At the r2SCAN+SOC level, cubic WCo$_{3}$ [Pm-3m, cubic] shows a m$_{orb}$(W) for M ∥ a of 0.006 Bohr magnetons and a m$_{orb}$(Co) for M ∥ a of 0.015 Bohr magnetons. At the r2SCAN+SOC level, cubic Fe$_{15}$Ni [Pm-3m, cubic] shows a m$_{orb}$(Ni) for M ∥ a of 0.062 Bohr magnetons. According to r2SCAN+SOC, monoclinic Mn$_{2}$Pd$_{2}$PtAu$_{2}$ [C2/m, monoclinic] has a μ$_{orb}$ of Au (spins ∥ b) of 0.011 Bohr magnetons. According to r2SCAN+SOC, TiCoCuGa [F-43m] has an orbital moment μ$_{L}$ of Co with magnetisation parallel to [1 −1 1] of 0.045 Bohr magnetons, an orbital moment μ$_{L}$ of Ti with magnetisation parallel to [110] of 0.000 Bohr magnetons and an orbital moment μ$_{L}$ of Co with magnetisation parallel to [110] of 0.050 Bohr magnetons. According to r2SCAN+SOC, tetragonal FeVSe$_{2}$ [P-4m2, tetragonal] has a μ$_{orb}$ of V (spins ∥ c) of -0.020 Bohr magnetons and a m$_{orb}$(V) for M ∥ a of -0.014 Bohr magnetons. According to r2SCAN+SOC, rhombohedral Sc$_{2}$NbFe$_{9}$ [R-3m, rhombohedral] has a μ$_{orb}$ of Sc (spins ∥ c) of -0.002 Bohr magnetons, a μ$_{orb}$ of Nb (spins ∥ c) of -0.030 Bohr magnetons, a m$_{orb}$(Sc) for M ∥ a of -0.003 Bohr magnetons and a m$_{orb}$(Nb) for M ∥ a of -0.026 Bohr magnetons. According to r2SCAN+SOC, rhombohedral Co$_{3}$S$_{8}$ [R-3, rhombohedral] has a m$_{orb}$(Co) for M ∥ a of 0.011 Bohr magnetons. At the r2SCAN+SOC level, Ti2Pd5Cu [I4/mmm] shows a μ$_{orb}$ of Ti (spins ∥ c) of -0.004 Bohr magnetons. According to r2SCAN+SOC, monoclinic Sr$_{2}$CuCl$_{6}$ [P2$_{1}$/c, monoclinic] has an orbital contribution to the Cu magnetic moment with spins oriented along [0.41 0 1] of 0.019 Bohr magnetons and an orbital contribution to the Cu magnetic moment with spins oriented along [1 0 0.21] of 0.042 Bohr magnetons. According to r2SCAN+SOC, antiperovskite manganese nickel nitride [Pm-3m, cubic] has a μ$_{orb}$ of Ni (spins ∥ c) of 0.038 Bohr magnetons and a m$_{orb}$(Ni) for M ∥ a of 0.032 Bohr magnetons. At the r2SCAN+SOC level, Sc6FeCo [I4/mmm] shows a μ$_{orb}$ of Co (spins ∥ c) of 0.044 Bohr magnetons and a m$_{orb}$(Co) for M ∥ a of 0.046 Bohr magnetons. According to r2SCAN+SOC, Y2FeIn [P4/mmm] has a μ$_{orb}$ of Fe (spins ∥ c) of 0.039 Bohr magnetons, a μ$_{orb}$ of In (spins ∥ c) of -0.001 Bohr magnetons, a m$_{orb}$(Fe) for M ∥ a of 0.063 Bohr magnetons and a m$_{orb}$(In) for M ∥ a of -0.002 Bohr magnetons. At the r2SCAN+SOC level, cubic Mn$_{7}$Co [Im-3m, cubic] shows a m$_{orb}$(Co) for M ∥ a of 0.054 Bohr magnetons. At the r2SCAN+SOC level, tetragonal ScRu$_{4}$ZnGa$_{2}$ [P4/mmm, tetragonal] shows a μ$_{orb}$ of Sc (spins ∥ c) of -0.002 Bohr magnetons and a m$_{orb}$(Sc) for M ∥ a of -0.003 Bohr magnetons. At the r2SCAN+SOC level, Co3PtN [Pm-3m] shows a m$_{orb}$(Co) for M ∥ a of 0.029 Bohr magnetons, a m$_{orb}$(Pt) for M ∥ a of 0.100 Bohr magnetons and a m$_{orb}$(N) for M ∥ a of 0.003 Bohr magnetons. According to r2SCAN+SOC, orthorhombic TiFeCoNi [Pmmm, orthorhombic] has a μ$_{orb}$ of Co (spins ∥ b) of 0.052 Bohr magnetons and a μ$_{orb}$ of Ni (spins ∥ b) of 0.009 Bohr magnetons. According to r2SCAN+SOC, trigonal MnPt$_{2}$O$_{6}$ [P-31m, trigonal] has an orbital moment μ$_{L}$ of Mn with magnetisation parallel to [120] of 0.044 Bohr magnetons. According to r2SCAN+SOC, TiNi4Rh [F-43m] has a m$_{orb}$(Ti) for M ∥ a of -0.006 Bohr magnetons, a m$_{orb}$(Ni) for M ∥ a of 0.026 Bohr magnetons and a m$_{orb}$(Rh) for M ∥ a of 0.045 Bohr magnetons. According to r2SCAN+SOC, MnNiPdPt [Pmmm] has a m$_{orb}$(Ni) for M ∥ a of 0.041 Bohr magnetons. According to r2SCAN+SOC, hexagonal Ti$_{3}$Fe$_{2}$Zn$_{3}$ [P-62m, hexagonal] has a m$_{orb}$(Fe) for M ∥ a of 0.042 Bohr magnetons. At the r2SCAN+SOC level, V2Pt9Zn [P4/mmm] shows a μ$_{orb}$ of V (spins ∥ c) of 0.051 Bohr magnetons and a m$_{orb}$(V) for M ∥ a of 0.042 Bohr magnetons. At the r2SCAN+SOC level, rhombohedral Ti$_{3}$V$_{3}$Pd$_{2}$ [R32, rhombohedral] shows a m$_{orb}$(V) for M ∥ a of -0.019 Bohr magnetons. At the r2SCAN+SOC level, rhombohedral Y$_{2}$CoNi$_{3}$ [R-3m, rhombohedral] shows a m$_{orb}$(Ni) for M ∥ a of 0.018 Bohr magnetons and a m$_{orb}$(Co) for M ∥ a of 0.074 Bohr magnetons. According to r2SCAN+SOC, tetragonal Mg$_{3}$MnPd$_{4}$ [P4/mmm, tetragonal] has a m$_{orb}$(Pd) for M ∥ a of 0.007 Bohr magnetons and a μ$_{orb}$ of Pd (spins ∥ b) of 0.007 Bohr magnetons. At the r2SCAN+SOC level, cubic Y$_{3}$Co$_{6}$Ga$_{2}$ [Im-3m, cubic] shows a m$_{orb}$(Y) for M ∥ a of -0.006 Bohr magnetons and a m$_{orb}$(Co) for M ∥ a of 0.071 Bohr magnetons. At the r2SCAN+SOC level, WMo2MnB4 [Amm2] shows a μ$_{orb}$ of Mo (spins ∥ b) of 0.009 Bohr magnetons, a μ$_{orb}$ of Mn (spins ∥ b) of 0.044 Bohr magnetons, a m$_{orb}$(W) for M ∥ a of -0.009 Bohr magnetons and a m$_{orb}$(Mo) for M ∥ a of 0.003 Bohr magnetons. At the r2SCAN+SOC level, FeGaAl [Pmmm] shows a μ$_{orb}$ of Fe (spins ∥ c) of 0.042 Bohr magnetons and a μ$_{orb}$ of Fe (spins ∥ b) of 0.039 Bohr magnetons. At the r2SCAN+SOC level, Li2CuCl4 [C2/m] shows an orbital contribution to the Cu magnetic moment with spins oriented along [0.55 0 1] of 0.022 Bohr magnetons and a μ$_{orb}$ of Cu (spins ∥ b) of 0.027 Bohr magnetons. At the r2SCAN+SOC level, tetragonal Co$_{2}$ZnGa [I4/mmm, tetragonal] shows a μ$_{orb}$ of Co (spins ∥ c) of 0.079 Bohr magnetons and a m$_{orb}$(Co) for M ∥ a of 0.051 Bohr magnetons. According to r2SCAN+SOC, tetragonal MnPd$_{4}$In$_{3}$ [P4/mmm, tetragonal] has a μ$_{orb}$ of Mn (spins ∥ c) of 0.007 Bohr magnetons, a μ$_{orb}$ of Pd (spins ∥ c) of 0.004 Bohr magnetons, a m$_{orb}$(Mn) for M ∥ a of 0.006 Bohr magnetons and a m$_{orb}$(Pd) for M ∥ a of 0.004 Bohr magnetons. At the r2SCAN+SOC level, tetragonal Ti$_{4}$CrIn$_{3}$ [P4/mmm, tetragonal] shows a μ$_{orb}$ of Cr (spins ∥ c) of -0.004 Bohr magnetons and a m$_{orb}$(Cr) for M ∥ a of -0.004 Bohr magnetons. At the r2SCAN+SOC level, Na3Ti2VSe6 [C2/m] shows an orbital moment μ$_{L}$ of Ti with magnetisation parallel to [3 0 −4] of -0.002 Bohr magnetons, an orbital moment μ$_{L}$ of V with magnetisation parallel to [3 0 −4] of -0.023 Bohr magnetons, a μ$_{orb}$ of Ti (spins ∥ b) of -0.014 Bohr magnetons and a μ$_{orb}$ of V (spins ∥ b) of -0.015 Bohr magnetons.